DFT results

SevenNet-0+D3(BJ) (machine-learned potential) gives InOCl in Fddd a volume of the unit cell (Z = 16) of 775.8 Å³ and a volume per atom of 16.16 Å³.

PBEsol predicts that O2Sn in Fd-3m has a volume of the unit cell of 716.8 Å³, a number of atoms in the cell of 48 and a volume per atom of 14.93 Å³.

OFR2 predicts that AlB2 in P6/mmm has a volume of the unit cell of 25.64 Å³, a number of formula units Z of 1 and a volume per atom of 8.547 Å³.

PBEsol gives AsNNa6 in P-6m2 a volume of the unit cell of 166.4 Å³, a number of atoms in the cell of 8 and a volume per atom of 20.79 Å³.

r2SCAN predicts that La3N6Ta2 in C2/m has a volume of the unit cell of 337.3 Å³ and a number of formula units Z of 2.

r2SCAN gives Al6CuPtRu in P4mm a volume of the unit cell (9 atoms) of 151.3 Å³.

r2SCAN gives Fe8GaNb3 in P3m1 a volume of the unit cell of 160.6 Å³ and a number of formula units Z of 1.

HSEsol gives Cd24Mg7PbTe32 in Fmm2 a volume of the unit cell of 8737 Å³ and a number of formula units Z of 4.